Task: estimate the r2SCAN result for Ca2MgZn2 (space group No. 71).
Answer: net magnetisation 0.00 μB per formula unit

Task: estimate the HSE06 result for TlLa2Cl7 (space group No. 146).
Answer: magnetic moment 0.00 μB per formula unit

Task: estimate the r2SCAN result for RuIrInSn3 (space group No. 25).
Answer: magnetic moment 0.00 μB per formula unit

Q: What does r2SCAN give for Ba8As3Te3 (space group No. 146) (remark: the magnetic order is undecided)?
A: The total magnetic moment is 0.63 μB per formula unit.

Task: estimate the HSE06+D3 result for CsSiBr3 (space group R3m).
Answer: total spin moment per formula unit 0.00 μB

Task: estimate the r²SCAN+rVV10 result for BiSbSe4 (space group No. 12).
Answer: total magnetic moment per formula unit 0.00 μB

Q: What does rev-vdW-DF2 give for aluminum monosulfide (space group No. 160)?
A: The magnetic moment is 0.00 μB/formula unit.

Task: estimate the HSE06 result for HfFeSb (space group No. 186) (remark: another spin order may be lower).
Answer: total spin moment per formula unit 1.81 μB

Q: What does HSE06 give for calcium sulfate (space group No. 88)?
A: The net moment per formula unit is 0.00 μB.

Q: What does PBE+U give for LiFeAs2O7 (space group C2)?
A: The total spin moment is 0.00 μB/formula unit.

Q: What does r2SCAN give for Mg5Pd (space group No. 189)?
A: The net moment is 0.00 μB/formula unit.

Q: What does r2SCAN give for ScZr2Se4 (space group No. 65)?
A: The net magnetisation is 0.00 μB per formula unit.

Task: estimate the r²SCAN+rVV10 result for BiSbTeS2 (space group No. 160).
Answer: net magnetic moment 0.00 μB per formula unit

Task: estimate the r2SCAN result for BaGdO3 (space group No. 167).
Answer: magnetic moment 6.0 μB per formula unit

Q: What does PBE+U give for CsCrSe2O6 (space group No. 186) (remark: another spin order may be lower)?
A: The net magnetisation is 3.0 μB per formula unit.

Task: estimate the r2SCAN result for NaInTe2 (space group I-42d).
Answer: magnetic moment 0.00 μB per formula unit

Task: estimate the r2SCAN result for FeCo4Ga5 (space group P4/mmm).
Answer: magnetic moment 0.03 μB/formula unit

Q: What does LDA give for CaCrMoO6 (space group No. 149) (remark: another spin order may be lower)?
A: The total magnetic moment is 2.00 μB/formula unit.

Task: estimate the r²SCAN+rVV10 result for Cd8Te7S (space group No. 216).
Answer: magnetic moment 0.00 μB per formula unit

Task: estimate the r2SCAN result for LaNiCdH2 (space group No. 194).
Answer: total magnetic moment 0.00 μB per formula unit

Q: What does r2SCAN give for CaIn2Pb4 (space group No. 2)?
A: The net magnetic moment is 0.00 μB per formula unit.

Task: estimate the PBE+U result for Mn3FeCr2O8 (space group No. 166) (remark: another spin order may be lower).
Answer: net magnetic moment per f.u. 23.00 Bohr magnetons

Q: What does r2SCAN give for lead(II) fluoride (space group No. 141)?
A: The net magnetic moment is 0.00 μB per formula unit.

Task: estimate the r²SCAN+rVV10 result for Cs2PbSeBr6 (space group No. 87).
Answer: net magnetisation 0.00 μB per formula unit

Q: What does r2SCAN give for CaBi2Se2F4 (space group No. 139)?
A: The net moment per formula unit is 0.00 μB.

Q: What does r²SCAN+rVV10 give for Cs2KAlAs2 (space group No. 49)?
A: The total magnetic moment per formula unit is 0.00 μB.

Task: estimate the LDA result for Sr3FeO (space group No. 221) (remark: another spin order may be lower).
Answer: total magnetic moment 2.29 μB per formula unit

Task: estimate the r2SCAN result for Ca2Ni3IrSn4 (space group No. 115).
Answer: total magnetic moment per formula unit 0.00 μB

Q: What does r2SCAN give for TlZnRuF6 (space group Imma)?
A: The magnetic moment is 0.00 μB per formula unit.

Task: estimate the r2SCAN result for Li8Al6Ti6TaNb9O50 (space group No. 1).
Answer: magnetic moment 0.00 μB per formula unit

Task: estimate the r2SCAN result for potassium aurate (space group No. 88).
Answer: total spin moment per formula unit 0.00 μB

Q: What does r2SCAN give for SrLaMgRuO6 (space group No. 7)?
A: The net magnetisation is 0.00 μB per formula unit.